DFT (PBE) run on rhombohedral CrFe3O6 (R3, No. 146) finished: unit cell volume (hexagonal axes) = 302.3 Å³, number of formula units Z = 3
PET-OMat-S (machine-learned potential) run on monoclinic HfTaMo2O8 (C2/m, No. 12) finished: volume of the conventional unit cell (Z = 2) = 297.4 Å³
DFT (PBE) run on orthorhombic La2Fe2AlSn (Pnma, No. 62) finished: unit-cell volume = 517.7 Å³, number of formula units Z = 4
r2SCAN meta-GGA run on orthorhombic Ca3Pt2Ga2 (Pbcm, No. 57) finished: cell volume (28 atoms) = 625.2 Å³
SevenNet-0+D3(BJ) (machine-learned potential) run on orthorhombic AlB7P8 (Pmm2, No. 25) finished: conventional cell volume = 263.1 Å³, number of atoms in the cell = 16, volume per atom = 16.44 Å³
DFT (PBEsol) run on monoclinic Ca3Pd2Au7 (C2/m, No. 12) (remark: doubtful: it relaxed to a cell whose proportions differ from the given one's by over 8%) finished: cell volume (Z = 2) = 474.5 Å³
r2SCAN+rVV10 run on monoclinic VWO4 (C2/m, No. 12) finished: unit-cell volume = 252.2 Å³, number of formula units Z = 4
DFT (PBEsol) run on monoclinic Ru7Ga3 (C2/m, No. 12) finished: unit cell volume = 271.4 Å³, number of formula units Z = 2, volume per atom = 13.57 Å³
DFT (PBE) run on monoclinic Zr2TaTiSi8 (Cm, No. 8) finished: unit cell volume (Z = 2) = 377.8 Å³
HSE06 hybrid DFT run on double perovskite Ca2CoTeO6 finished: cell volume V (Z = 2) = 235.4 Å³, volume per atom = 11.77 Å³
r2SCAN+U run on trigonal CsTlNpF6 (P312, No. 149) finished: conventional cell volume (Z = 1) = 226.8 Å³
r2SCAN meta-GGA run on MnCu3Au3 (P63/m) finished: unit cell volume (14 atoms) = 207.8 Å³, volume per atom = 14.84 Å³
DFT (PBEsol) run on hexagonal SrCaMg4 (P63mc, No. 186) finished: cell volume V (12 atoms) = 348.0 Å³
r2SCAN+rVV10 run on TlCuAu4S3 (Cc) finished: conventional cell volume (36 atoms) = 760.3 Å³
r2SCAN meta-GGA run on BaW6Br3Cl11 (P21) finished: unit-cell volume (42 atoms) = 1308 Å³
optB86b-vdW run on GdPd (Cmcm) finished: unit-cell volume (8 atoms) = 180.2 Å³